Simulation summary

When VSe₂ (P6₃mc, no. 186) (at the lattice parameters of VS₂) is calculated with PBEsol+DMFT, the Sommerfeld parameter γ is 8.937 mJ/(mol K²).

Measurements on Co2Nb (MgCu2 type, Fd-3m) find a Sommerfeld coefficient of 18.9 mJ/(mol K²). When Co₂Nb (P6₃/mmc, no. 194) is calculated with PBEsol+DMFT, the Sommerfeld parameter γ is 15.921 mJ/(mol K²).

We ran PBEsol+DMFT on the (110) surface of RhNi4 (I4/m) (4.0 Å film) and found that its Sommerfeld parameter γ is 82.10 mJ/(mol K²).

When Fe3Al2B2 (Cmmm) is calculated with PBEsol+DMFT, the Sommerfeld parameter γ is 32.900 mJ/(mol K²).